First-principles data

At the HSE06 level, MgZrN<sub>2</sub> (I4<sub>1</sub>/amd, tetragonal) shows a K<sub>HSE06</sub> of 202 GPa, a shear modulus (HSE06) of 145 GPa and a Young's modulus calculated with HSE06 of 351 GPa. At the HSE06 level, Hf<sub>3</sub>TaSb<sub>4</sub> (R3, rhombohedral) shows a K<sub>HSE06</sub> of 130 GPa, a shear modulus (HSE06) of 68 GPa and a Young's modulus calculated with HSE06 of 174 GPa. At the HSE06+D3 level, PbSnSe<sub>2</sub> (Cm, monoclinic) shows a K<sub>HSE06</sub> of 41 GPa, a shear modulus (HSE06) of 23 GPa and a Young's modulus calculated with HSE06 of 59 GPa.